Calculated properties

HSE06 run on CoNi3Cu2 (P3m1) (remark: doubtful) finished: mean atomic volume = 11.6 Å³ per atom
HSE06 run on Sr2Rh4BiSb3 (C222), Sn substituting for Sb (5-fold site), 1 in 9 finished: density of states N(E) averaged over approximately E_F ± 0.4 eV = 0.465 states/eV per atom
r2SCAN with HSE06 band edges run on LiPrO2 (P21/c), C substitutional on O, at (0.41, 0.24, 0.98) on a 4e lattice site (remark: further charges may be stable) finished: unpaired electron count at charge +4 = 0.00, unpaired electron count at charge +3 = 1, unpaired electron count at charge +2 = 2, unpaired electron count at charge 0 = 2, unpaired electron count at charge -1 = 1, unpaired electron count at charge -2 = 0.00
r2SCAN run on C15 GdIr2 finished: net magnetic moment μ = 2.35 μB/atom; vs experiment: saturation moment per atom = 2.3 μB (MgCu2 type, 0 K)
PBEsol run on KTlAu2Te2 (P-3m1), (11-20) surface, 11.6 Å film finished: calculated energy gap = 0.66 eV
r2SCAN+D3(BJ) run on BaH5O3Cl (P4/nmm), Y substitutional on Ba, 1 of 4 replaced finished: unit-cell edge length a = 4.463 Å, lattice parameter c = 11.21 Å, average nearest-neighbor distance at the 4-coordinate dopant site = 2.475 Å, relative change in volume per atom = -2.491 %
r2SCAN+U run on Pb5Ti5O14 (P1) finished: energy above hull (E_hull) = 108 meV atom⁻¹, crystal density = 7.41 g/cm3, ΔE_f with SOC = -2.372 eV per atom
r2SCAN+U run on Zn2V3O8 (P1), calculated at 600 K finished: frequency at which the normalised accumulated lattice thermal conductivity for 100 nm crystallites reaches 50% = 64 cm-1, frequency at which the normalised accumulated lattice thermal conductivity for 100 nm crystallites reaches 90% = 186 cm-1
r2SCAN run on Sr5Au6 (Cmmm) finished: formation enthalpy = -0.81 eV per atom
SevenNet-0 (machine-learned potential) run on K2BiRuO6 (Fm-3m) finished: arithmetic mean of the Voigt and Reuss shear moduli = 50.08 GPa, Young's modulus E in the Hill approximation = 127.7 GPa, elastic modulus C11 = 196.8 GPa, elastic modulus C12 = 43.57 GPa, elastic modulus C44 = 37.44 GPa, ν (Hill average) = 0.275
r2SCAN run on Hg3BeS4 (I-42m), (102) surface finished: E_surf = 0.29 J/m²
r2SCAN run on ScPt3In2 (Cmmm) finished: unscreened Drude ħω_p = 4.18 eV, minimum unscreened ħω_p over polarizations = 2.24 eV, lowest plasmon energy = 12.40 eV, −ε′/ε″ (633 nm) = 0.03, α_s (opaque sample) = 40 %, visible light transmission (VLT) through a 10 nm film = 22 %
PBEsol+DMFT run on MnGe4 (Im-3m) finished: long-time d-shell moment in the paramagnet (maximum over sites) = 2.225 μB, largest instantaneous d-shell magnetic moment = 2.738 μB
r2SCAN run on vaterite-type erbium borate (C2/c) finished: rms vibrational amplitude of erbium along a single axis at T = 0 K = 0.029 Å, rms vibrational amplitude of boron along a single axis at T = 0 K = 0.049 Å, rms vibrational amplitude of oxygen along a single axis at T = 0 K = 0.051 Å
r2SCAN run on SrNi4P12 (Im-3) finished: rms Fermi velocity = 3.04 10⁵ m/s
HSE06 run on Mn3(P2S6)S (P3m1) finished: calculated smallest valence-to-conduction band separation at the same k-point = 1.63 eV
r2SCAN run on RbTl4F12 (Im-3m) finished: average interband ε₂ between 800 and 2500 nm = 0.05
r2SCAN run on MgAlO(PO4) (P21/c) finished: root-mean-square displacement of magnesium atoms along a at 298 K = 0.084 Å, rms vibrational amplitude of Mg in the b direction at 298 K = 0.075 Å, root-mean-square displacement of magnesium along the c axis at 298 K = 0.079 Å, root-mean-square displacement of aluminum atoms along a at 298 K = 0.067 Å, rms vibrational amplitude of Al in the b direction at 298 K = 0.069 Å, root-mean-square displacement of aluminum along the c axis at 298 K = 0.071 Å
r2SCAN run on Ca2ZnRhO6 (P21/c) finished: Rh–O nearest-neighbor distance = 1.93 Å, Zn–O nearest-neighbor distance = 2.03 Å, Ca–O nearest-neighbor distance = 2.31 Å
r2SCAN run on Cs2K3TlF6 (C2/m) finished: energy above hull (E_hull) = 31 meV atom⁻¹, E_coh = 3.64 eV per atom, crystal density = 4.43 g/cm3, ΔE_f with SOC = -2.686 eV per atom
HSE06 run on SrAgAsO4 (P21) finished: calculated smallest valence-to-conduction band separation at the same k-point = 3.67 eV, crystal density = 5.32 g/cm3
HSE06 run on Tl2CdNp3O12 (C2/m) finished: calculated smallest valence-to-conduction band separation at the same k-point = 2.91 eV
r2SCAN run on ytterbium oxysulfide (P-3m1) finished: root-mean-square displacement of ytterbium along the c axis at 298 K = 0.068 Å, rms displacement of Yb perpendicular to c at 298 K = 0.063 Å, root-mean-square displacement of oxygen along the c axis at 298 K = 0.074 Å, rms displacement of O perpendicular to c at 298 K = 0.074 Å, root-mean-square displacement of sulfur along the c axis at 298 K = 0.071 Å, rms displacement of S perpendicular to c at 298 K = 0.075 Å
r2SCAN+rVV10 with HSE06 band edges run on Rb2PtC2(11-20)/ZnV2O6(10-1) heterojunction finished: valence band offset of Rb2PtC2 with respect to ZnV2O6 = 2.89 eV, conduction band offset of Rb2PtC2 with respect to ZnV2O6 = 0.79 eV
MACE-MPA-0 (machine-learned potential) run on ScCrO4 (Cmcm) finished: lowest zone-center optical phonon frequency (negative if imaginary) = 111.0 cm-1
PBEsol run on Ru2Pt4CoCu (C222) (remark: doubtful) finished: net magnetic moment μ = 0.22 μB/atom
HSE06+SOC run on Bi2MgSnO6 (R3), electrons finished: maximum power factor divided by relaxation time at 300 K = 10 ×10¹⁰ W/(m K² s), maximum power factor divided by relaxation time at 600 K = 24 ×10¹⁰ W/(m K² s), maximum power factor divided by relaxation time at 900 K = 33 ×10¹⁰ W/(m K² s)
vdW-DF-cx run on Ga2TeSe (P3m1), P3m1-ordered, unlike-pair fraction 33% (remark: doubtful: the gap is so narrow that the bands may be inverted) finished: effective mass of electrons = 0.11 m_0
r2SCAN run on AuPb2 (I4/mcm) finished: ε_2^inter(0.5 eV) = 58, ε_2^inter(0.75 eV) = 59, ε_2^inter(1 eV) = 55, ε_2^inter(1.25 eV) = 47, ε_2^inter(1.5 eV) = 39, ε_2^inter(2 eV) = 30
PBEsol+D3(BJ) run on Be2TeS (P2/m) finished: formation enthalpy = -0.59 eV per atom
r2SCAN run on SrCaCoN2 (C2/m), calculated at 300 K finished: frequency at which the normalised accumulated lattice thermal conductivity for 100 nm crystallites reaches 50% = 73 cm-1, frequency at which the normalised accumulated lattice thermal conductivity for 100 nm crystallites reaches 90% = 147 cm-1
r2SCAN run on La2SnSi2 (Cmmm) finished: ε_2^inter(3 eV) = 14, ε_2^inter(5 eV) = 8.1